DFT results

According to r2SCAN+U, EuMgSi [Pnma] has an average europium spin moment with its induced spin polarisation included of 6.99 Bohr magnetons.
At the r2SCAN+rVV10 level, KGdHgS3 [Cmcm] shows an average gadolinium spin moment with its induced spin polarisation included of 7 Bohr magnetons.
According to r2SCAN, Rh2VAl [P4/mmm] has an average vanadium spin moment with its induced spin polarisation included of 1.05 Bohr magnetons.
At the r2SCAN+U level, CoPdF6 [R-3] shows an average cobalt spin moment with its induced spin polarisation included of 3 Bohr magnetons.
At the r2SCAN level, MoIr2Al8 [Immm] shows an average molybdenum spin moment with its induced spin polarisation included of 0.57 Bohr magnetons.
According to r2SCAN, CrRh [Cmmm] has an average chromium spin moment with its induced spin polarisation included of 2.57 Bohr magnetons.
According to r2SCAN+U, Li2EuGeSe4 [I-42m] has an average europium spin moment with its induced spin polarisation included of 6.99 Bohr magnetons.
At the r2SCAN level, Ni2Mn3O8 [C2/m] shows an average nickel spin moment with its induced spin polarisation included of 1.88 Bohr magnetons.
At the r2SCAN+U level, CoIn2SnO6 [R3] shows an average cobalt spin moment with its induced spin polarisation included of 3 Bohr magnetons.
According to r2SCAN, GdH3 [P-3c1] has an average gadolinium spin moment with its induced spin polarisation included of 7 Bohr magnetons.
According to r2SCAN, CuMg3O4 [Pm-3m] has an average copper spin moment with its induced spin polarisation included of 0.60 Bohr magnetons.
According to r2SCAN, GdTa3O9 [C2/m] has an average gadolinium spin moment with its induced spin polarisation included of 7 Bohr magnetons.
According to r2SCAN, Y2CuTiS5 [Cmc21] has an average titanium spin moment with its induced spin polarisation included of 0.78 Bohr magnetons.
According to r2SCAN+U, CaNi(SeO4)2 [R-3] has an average nickel spin moment with its induced spin polarisation included of 2 Bohr magnetons.
At the r2SCAN+U level, Fr2LiMoF6 [Fm-3m] shows an average molybdenum spin moment with its induced spin polarisation included of 3 Bohr magnetons.
At the r2SCAN+rVV10 level, MnTl2SnPo4 [I-42m] shows an average manganese spin moment with its induced spin polarisation included of 5 Bohr magnetons.